First-principles data

Within r2SCAN, CaNiPd (Imma) is found to have a site moments (Ni) of 0.27 μB and a site moments (Pd) of 0.05 μB.
K2PuO6 (C2/m, monoclinic) was studied in r2SCAN, where its site moments (Pu) equals 0.88 μB.
Within r2SCAN, RhFe2Ta (P4/mmm, tetragonal) is found to have a site moments (Ta) of -0.52 μB, a site moments (Fe) of 2.39 μB and a site moments (Rh) of 0.10 μB.
NpTlLiSe3 (Cmcm, orthorhombic) was studied in r²SCAN+rVV10, where its site moments (Np) equals 3.05 μB.
Within r2SCAN, NiFe2Mo (I-4m2, tetragonal) is found to have a site moments (Mo) of -0.67 μB.
Within r²SCAN+U+rVV10, MoSn2F8 (P-1, triclinic) is found to have a site moments (Mo) of 1.09 μB.
FeZr2Mg (P4/mmm, tetragonal) was studied in r2SCAN, where its site moments (Mg) equals -0.04 μB, its site moments (Zr) equals -0.44 μB and its site moments (Fe) equals 1.98 μB.
CrMn2O5 (P2/c, monoclinic) was studied in r²SCAN+U, where its site moments (Cr) equals 2.39 μB.
CrIrO4 (P2/c) was studied in r²SCAN+U, where its site moments (Cr) equals 2.19 μB and its site moments (Ir) equals -0.59 μB.
Rh2NiFe (I-4m2, tetragonal) was studied in r2SCAN, where its site moments (Fe) equals 3.28 μB and its site moments (Ni) equals 0.87 μB.
Pd2Ni7Fe3 (C2/m, monoclinic) was studied in r2SCAN, where its site moments (Pd) equals 0.29 μB.
Within r2SCAN, TaNb(PO4)3 (R3c) is found to have a site moments (Nb) of 0.47 μB.
Na4Ac3PuS8 (R-3m) was studied in r²SCAN+rVV10, where its site moments (Pu) equals 4.76 μB.
Within r²SCAN+rVV10, PaHgCl4 (Imma, orthorhombic) is found to have a site moments (Pa) of 0.91 μB.
Nb3Ti3Ge2 (R32, rhombohedral) was studied in r2SCAN, where its site moments (Ti) equals 0.26 μB.
Within r2SCAN, Sn2PtY6 (P-62m, hexagonal) is found to have a site moments (Pt) of 0.06 μB and a site moments (Sn) of -0.07 μB.
Within r²SCAN+rVV10, EuPb2S3 (P-3m1, trigonal) is found to have a site moments (Eu) of 6.79 μB.
Within r²SCAN+rVV10, Tl3CeNp3S8 (R-3m) is found to have a site moments (Ce) of 0.76 μB and a site moments (Np) of 3.47 μB.
PuCrCsO6 (Imma, orthorhombic) was studied in r²SCAN+U, where its site moments (Cr) equals 1.70 μB and its site moments (Pu) equals 1.45 μB.
Within r²SCAN+rVV10, C8H16Cl2CuHg2N8 (P-1, triclinic) is found to have a site moments (Cu) of 0.62 μB.
AmBa2B6O12 (R-3, rhombohedral) was studied in r2SCAN, where its site moments (Am) equals 6.28 μB.
Within r2SCAN, AlCo6Mn5 (Cmmm, orthorhombic) is found to have a site moments (Al) of -0.12 μB.
Within r2SCAN, Ba6PtZn (P-31c) is found to have a site moments (Zn) of 0.07 μB.
Within r²SCAN+U+rVV10, CoOCl2 (Immm, orthorhombic) is found to have a site moments (Co) of 2.29 μB, a site moments (O) of 0.56 μB and a site moments (Cl) of 0.21 μB.
CrBiKCl6 (C2/c, monoclinic) was studied in r²SCAN+U+rVV10, where its site moments (Cr) equals 3.46 μB.
Np3LaNa4Se8 (R-3m, rhombohedral) was studied in r²SCAN+rVV10, where its site moments (Np) equals 3.73 μB.
Sc3Sn (Pm-3m) was studied in r2SCAN, where its site moments (Sc) equals 0.65 μB and its site moments (Sn) equals -0.07 μB.
Within r2SCAN, CuFe3Sc2 (P63/mmc, hexagonal) is found to have a site moments (Sc) of -0.55 μB, a site moments (Fe) of 2.56 μB and a site moments (Cu) of 0.08 μB.
NpBrCl2 (Cc, monoclinic) was studied in r²SCAN+rVV10, where its site moments (Np) equals 3.68 μB.
Within r2SCAN, AlFeCrV (F-43m, cubic) is found to have a site moments (V) of -1.25 μB, a site moments (Cr) of 2.11 μB and a site moments (Fe) of 1.25 μB.
Within r²SCAN+rVV10, NpCaCsCl6 (P-31c, trigonal) is found to have a site moments (Np) of 3.68 μB.
Cu2Cr3TiSe8 (R-3m) was studied in r2SCAN, where its site moments (Cu) equals -0.09 μB, its site moments (Cr) equals 2.89 μB and its site moments (Ti) equals 0.06 μB.